revPBE gives β-bismuth ferrite [Pnma] (remark: other calculations of this phase find no net moment) a total magnetic moment of 4.34 μB per formula unit.
r²SCAN predicts that Cs$_2$TaNbTe$_6$ [Fm$\bar{3}$m] has a total magnetic moment of 0.00 μB per formula unit.
r2SCAN+U gives LiCo$_3$O$_6$ [C2/m] a total magnetic moment of 0.00 μB per formula unit.
r²SCAN gives Rb$_2$Ir$_3$O$_8$ [R$\bar{3}$m] (remark: the magnetic order is undecided) a total magnetic moment of 0.00 μB per formula unit.
r²SCAN gives AlPO4 [P21] a total magnetic moment of 0.00 μB per formula unit.
r²SCAN gives CaMn2B6 [Immm] a total magnetic moment of 0.00 μB per formula unit.
r²SCAN gives Bi$_2$SnO$_6$ [Pna2$_1$] a total magnetic moment of 0.00 μB per formula unit.
r2SCAN+rVV10 predicts that InBi$_2$ [P$\bar{3}$m1] has a total magnetic moment of 0.00 μB per formula unit.
LDA (VWN) gives Mn$_2$PdZn [P4/mmm] (remark: not the ground state) a total magnetic moment of 7.64 μB per formula unit.
r2SCAN+rVV10 predicts that AgVMoS$_4$ [Cmcm] has a total magnetic moment of 0.00 μB per formula unit.
r2SCAN+U gives Ag$_2$CuZnF$_6$ [P2$_1$/c] a total magnetic moment of 0.00 μB per formula unit.
r²SCAN gives GeSi$_2$As [P$\bar{3}$m1] a total magnetic moment of 0.00 μB per formula unit.
vdW-DF-cx predicts that CuRuO$_4$ [Cmmm] has a total magnetic moment of 0.00 μB per formula unit.
r²SCAN gives yttrium scandate [R3c] a total magnetic moment of 0.00 μB per formula unit.
r²SCAN predicts that Ba$_2$Ca$_3$AuSb$_3$ [P6$_3$cm] has a total magnetic moment of 0.00 μB per formula unit.
r²SCAN gives TaW$_2$N$_5$ [Cmcm] a total magnetic moment of 0.00 μB per formula unit.